Simulation summary

Fe₆Co₂N (No. 139) by r²SCAN -> plasma energy ħω_p 3.10 eV, √⟨v_F²⟩ 3.10 ×10⁵ m/s, product of resistivity and mean free path 17.3 ×10⁻¹⁶ Ω m², plasma frequency along the direction where it is lowest 2.91 eV, largest principal plasma frequency 3.45 eV, product of resistivity and electron mean free path along the most favourable axis 13.2 ×10⁻¹⁶ Ω m²
MgTaCo₂ (No. 123) by r²SCAN -> plasma energy ħω_p 3.41 eV, √⟨v_F²⟩ 3.95 ×10⁵ m/s, product of resistivity and mean free path 17.8 ×10⁻¹⁶ Ω m², plasma frequency along the direction where it is lowest 1.91 eV, largest principal plasma frequency 3.95 eV, product of resistivity and electron mean free path along the most favourable axis 13.4 ×10⁻¹⁶ Ω m²
YInSi (No. 63) by r²SCAN -> plasma energy ħω_p 4.86 eV, √⟨v_F²⟩ 6.73 ×10⁵ m/s, product of resistivity and mean free path 15.1 ×10⁻¹⁶ Ω m², plasma frequency along the direction where it is lowest 4.38 eV, largest principal plasma frequency 5.48 eV, product of resistivity and electron mean free path along the most favourable axis 11.9 ×10⁻¹⁶ Ω m²
Y2Ga9Sn (P4/mmm) by r²SCAN -> plasma energy ħω_p 5.81 eV, √⟨v_F²⟩ 7.61 ×10⁵ m/s, product of resistivity and mean free path 12.0 ×10⁻¹⁶ Ω m², plasma frequency along the direction where it is lowest 5.66 eV, largest principal plasma frequency 5.89 eV, product of resistivity and electron mean free path along the most favourable axis 11.9 ×10⁻¹⁶ Ω m²
TaNb₂W₂ (No. 63) by r²SCAN -> plasma energy ħω_p 6.84 eV, √⟨v_F²⟩ 5.88 ×10⁵ m/s, product of resistivity and mean free path 6.91 ×10⁻¹⁶ Ω m², plasma frequency along the direction where it is lowest 5.92 eV, largest principal plasma frequency 7.66 eV, product of resistivity and electron mean free path along the most favourable axis 5.56 ×10⁻¹⁶ Ω m²
Ca₂Cu₄SnAs₃ (No. 115) by r²SCAN -> plasma energy ħω_p 4.23 eV, √⟨v_F²⟩ 6.70 ×10⁵ m/s, product of resistivity and mean free path 20.2 ×10⁻¹⁶ Ω m², plasma frequency along the direction where it is lowest 1.56 eV, largest principal plasma frequency 5.07 eV, product of resistivity and electron mean free path along the most favourable axis 14.5 ×10⁻¹⁶ Ω m²
Y₂Ni₃IrP₄ (No. 115) by r²SCAN -> plasma energy ħω_p 3.51 eV, √⟨v_F²⟩ 4.29 ×10⁵ m/s, product of resistivity and mean free path 20.1 ×10⁻¹⁶ Ω m², plasma frequency along the direction where it is lowest 2.99 eV, largest principal plasma frequency 3.73 eV, product of resistivity and electron mean free path along the most favourable axis 17.0 ×10⁻¹⁶ Ω m²
VRu₃Ga₂ (No. 123) by r²SCAN -> plasma energy ħω_p 4.29 eV, √⟨v_F²⟩ 4.92 ×10⁵ m/s, product of resistivity and mean free path 14.6 ×10⁻¹⁶ Ω m², plasma frequency along the direction where it is lowest 3.49 eV, largest principal plasma frequency 4.64 eV, product of resistivity and electron mean free path along the most favourable axis 13.2 ×10⁻¹⁶ Ω m²